Calculated properties

Within r²SCAN, gallium-site beryllium complexed with gallium-site beryllium (Be<sub>Ga</sub>–Be<sub>Ga</sub>) in monoclinic Ga<sub>2</sub>O<sub>3</sub> is found to have a lowest energy found relative to the nearest pair (charge -2, 4.34 Å apart) of -0.15 eV.
Within r²SCAN, a missing zinc atom complexed with oxygen-site sulfur (V<sub>Zn</sub>–S<sub>O</sub>) in wurtzite ZnO in #186 (remark: S_O–v_Zn can rearrange into a lower defect) is found to have a lowest energy found relative to the nearest pair (charge -2, 3.23 Å apart) of 0.65 eV, a lowest energy found relative to the nearest pair (charge -2, 3.79 Å apart) of 0.63 eV and a lowest energy found relative to the nearest pair (charge -2, 4.57 Å apart) of 0.67 eV.